PET-OMAD-S (machine-learned potential) gives Ag₄BaY (F4̄3m) a longitudinal speed of sound in a polycrystal of 3.116 km/s, a transverse speed of sound in a polycrystal of 1.328 km/s and an elastic Debye temperature of 158.2 K.

r2SCAN gives La₂MnSi₂ (C2/m) an elastic constant (C44) of 54.5 GPa, an elastic constant (C55) of 37.3 GPa, an elastic constant (C66) of 56.7 GPa, an elastic constant (C15) of -10.3 GPa, an elastic constant (C25) of 2.2 GPa and an elastic constant (C35) of 0.9 GPa.

r2SCAN+rVV10 shifted to the HSE06 gap gives CdCuRbSe₂ (Cmme) an onset of direct absorption at 1 per μm of 3.52 eV, a calculated onset above band gap of 0.89 eV, an onset of direct absorption at 10 per μm of 3.79 eV, a direct absorption at 589 nm of 0.00 per μm and an efficiency of an ideal solar cell 0.5 μm thick by direct absorption of 1.2 %.

r2SCAN+rVV10 predicts that AgBiMgNaPdSb (R3m) has a shear modulus of 21 GPa and a Young's modulus of 58 GPa.

r2SCAN+rVV10 predicts that hexagonal Re(0001)/tetragonal GeO₂(100), fit 3 (remark: this method failed a lab check: work of separation) has a work of separation of 1.93 J/m².

PBEsol predicts that BAl3P3Sb (Amm2) (remark: doubtful) has a static dielectric constant of 11.7.

r2SCAN+rVV10 gives CoMoNiS₄ (Pm) (remark: the magnetic order is undecided) a net magnetic moment of 0.08 μB/atom.

PBEsol+DMFT predicts that a neutral missing manganese atom (VMn) (site 2 of 2) in AlCo₂Fe₂GaMn₂ (P4̄m2) (32-atom cell) has a largest lasting moment of a d shell in the paramagnet of 2.803 μB and a largest instantaneous moment of a d shell of 3.137 μB.